r²SCAN+rVV10 gives monoclinic Pa₂ScTe₆Tl₃ in C2/m a magnetic moment at the Sc site of 0.26 μB and a magnetic moment at the Pa site of 1.38 μB. HSE06+D3(BJ) predicts that SbSe2 in Pa-3 has a calculated band gap of 0.00 eV. r²SCAN + spin-orbit coupling predicts that cubic InIrLi₂ in F4̄3m (remark: The undoped crystal's own electrons and holes change the coefficient by 10 μV/K or more up to 10²¹ per cm³ at 300 K, up to 10²¹ at 600 K and up to 10²¹ at 900 K, and the second set's often at heavier doping and lower temperature too. Those values, of which some even have their sign reversed, hang on the overlap, and on giving electrons and holes the same relaxation time. HSE06 gives these bands no gap) has a Seebeck coefficient S (undoped, DOS scattering, 300 K) of -8 μV K⁻¹, a Seebeck coefficient S (undoped, DOS scattering, 600 K) of -15 μV K⁻¹ and a Seebeck coefficient S (undoped, DOS scattering, 900 K) of -21 μV K⁻¹. r²SCAN + spin-orbit coupling gives electrons in monoclinic S₆Sc₃Y in P2₁/m (remark: The undoped crystal's own electrons and holes change the coefficient by 10 μV/K or more up to 10¹⁸ per cm³ at 900 K, and the second set's often at heavier doping and lower temperature too. Those values hang on the gap, and on giving electrons and holes the same relaxation time. r2SCAN usually makes a gap too narrow. HSE06 gives these bands a gap of 1.55 eV) a Seebeck coefficient at 300 K and a carrier concentration of 1e+18 cm⁻³ of -496 μV K⁻¹, a Seebeck coefficient at 300 K and a carrier concentration of 1e+19 cm⁻³ of -300 μV K⁻¹, a Seebeck coefficient at 300 K and a carrier concentration of 1e+20 cm⁻³ of -123 μV K⁻¹ and a Seebeck coefficient at 300 K and a carrier concentration of 1e+21 cm⁻³ of -17 μV K⁻¹. r²SCAN gives tetragonal Ga₂In₂Sn in P4/mbm an unscreened plasma frequency of 7.63 eV, a vF,rms of 11.0 ×10⁵ m/s, a resistivity–mean free path product (ρλ) of 9.81 ×10⁻¹⁶ Ω m², a minimum plasma energy ħω_p of 6.93 eV, a ħω_p (max) of 7.95 eV and a ρλ along the most favorable axis of 8.97 ×10⁻¹⁶ Ω m². PET-OMat-S (machine-learned potential) predicts that rhombohedral CoIr₂Ti₄ in R3̄m has a formation enthalpy of -0.61 eV per atom. r²SCAN predicts that β-AsLi₃O₄ (T = 300 K) has a κL along a in a single 100 nm grain of 9.8 W m⁻¹ K⁻¹, a lattice thermal conductivity along the b axis within a single 100 nm grain of 6.8 W m⁻¹ K⁻¹ and a phonon thermal conductivity in the c direction inside one 100 nm grain of 12 W m⁻¹ K⁻¹. r²SCAN+U gives monoclinic KO₁₂P₄V in C2/m a net magnetization of 0.11 Bohr magnetons per atom. r²SCAN gives TlCuTiSe3 in P21/m a splitting of the top two valence bands of 0.02 eV. r²SCAN+U gives cubic CrF₆Rb₃ in Fm3̄m a first-order pressure coefficient of the electronic gap of 36.6 meV/GPa, a calculated band gap volume deformation potential of -1.47 eV, a calculated volume deformation potential of the minimum direct band gap of -1.47 eV, a logarithmic volume derivative of the magnetic moment of 0.03 and an incompressibility K of 40.1 GPa. r²SCAN predicts that Sc4SnC2Te in P-6m2 has a calculated band gap of 0.00 eV. r²SCAN gives tetragonal Ag₃Zn in I4/mmm a volume per atom of 16.5 A^3/atom. r²SCAN gives cubic P₁₂Ru₄Tb in Im3̄ a volume per atom of 15.3 A^3/atom. r²SCAN with HSE06 band edges gives calcium-site vanadium in orthorhombic Ca₃OSi in Imma (8g site at (0.25, 0.52, 0.25), under growth conditions most favorable to the defect) a charge-state +2 formation energy (EF at the VB maximum) of 2.83 eV, a charge-state 0 formation energy (EF at the VB maximum) of 1.92 eV and a charge-state -1 formation energy (EF at the VB maximum) of 2.91 eV. r²SCAN+rVV10 gives rhombohedral Ca₂P₂Se₆ in R3̄ (T = 600 K) a cubic anharmonic force as a percentage of the harmonic force at classical thermal displacements of 24, a Γ_4ph as a percentage of Γ_total for heat-carrying phonons of 20 and a percentage contribution of tunneling to thermal conductivity of 12. r²SCAN predicts that NaCl-type GeTh has a formation enthalpy of -0.91 eV per atom. HSE06 predicts that InPO4 in C2221 has a calculated band gap of 4.78 eV. When InPO4 (orthorhombic, Cmcm) is measured, the band gap is 4.5 eV. SevenNet-0 (machine-learned potential) gives tetragonal InTe₂Ti in P4/mmm (remark: without LO-TO splitting) an ω_max(Γ) of 131 cm^-1. r²SCAN+rVV10 predicts that the (100) surface of ZnBe2S3 in Fdd2 has a surface ionization energy of 6.62 eV. HSE06 predicts that rhombohedral Mg₃MoO₆ in R3 has a calculated band gap of 3.99 eV. PBEsol predicts that Be4IrGa in F-43m has a G_Hill of 138.1 GPa, a modulus of elasticity (Hill average) of 333.5 GPa, an elastic tensor component C11 of 395.0 GPa, an elastic tensor component C12 of 87.35 GPa and an elastic tensor component C44 of 128.6 GPa. r²SCAN+rVV10 gives orthorhombic InLaSe₃Zn in Cmcm an average La Bader charge of 1.83 e, an average Zn Bader charge of 0.69 e, an average In Bader charge of 0.67 e and an average Se Bader charge of -1.06 e. r²SCAN predicts that a tetragonal CuMg₄Rh₃(101) slab in I4/mmm (half a layer of Cu termination above Mg) has a change in distance of the outermost Cu atoms from the slab midplane on relaxation of -0.43 Å. r²SCAN predicts that tetragonal AlMn₂Ta in P4/mmm has a C11 of 260 GPa, a C12 of 26.8 GPa, a C13 of 117 GPa, a C33 of 183 GPa, a C44 of 121 GPa and a C66 of 57.4 GPa. HSE06 gives tetragonal Mo₅TaW₂ in P4/mmm (remark: doubtful: it includes the strain energy of another functional's geometry) a formation enthalpy of -0.08 eV per atom. r²SCAN gives Mg7Zn2 in P-3m1 a C11 of 68.5 GPa, a C12 of 45.9 GPa, a C13 of 20.5 GPa, a C33 of 89.3 GPa, a C44 of 13.4 GPa and a C14 of 7.2 GPa. r²SCAN predicts that Ca6Co(CN2)2N3 in P21212 has a calculated minimum vertical gap between the valence and conduction bands of 1.18 eV. r²SCAN+rVV10 with HSE06 band edges gives Te on As's site in orthorhombic SiAs2 in Pbam (site 4h at 0.1 0.61 0.5, in the growth that favours it most) (remark: further charges may be stable) a formation energy (EF = Eg/2) of 0.68 eV. r²SCAN+rVV10 predicts that Cs2TlTcCl6 in Fm-3m has a volume per atom of 30.9 A^3/atom. r²SCAN gives Ta3O5F4 in C2/m a mass density of 6.28 g cm⁻³, an atomisation energy per atom of 6.71 eV per atom and a density of states at the Fermi level of 0.292 per eV per atom. r²SCAN+rVV10 with HSE06 band edges gives selenium-site iodine in β-GaSe (at the allowed chemical potentials that minimize its formation energy) a charge-state +1 formation energy (EF at the VB maximum) of 0.47 eV, a charge-state 0 formation energy (EF at the VB maximum) of 1.79 eV and a charge-state -1 formation energy (EF at the VB maximum) of 3.12 eV. HSE06 predicts that KYSeS in R3m has a calculated minimum vertical gap between the valence and conduction bands of 3.73 eV, a calculated electronic band gap Eg with SOC included of 2.80 eV and a calculated smallest direct gap including spin–orbit coupling (SOC) of 3.68 eV.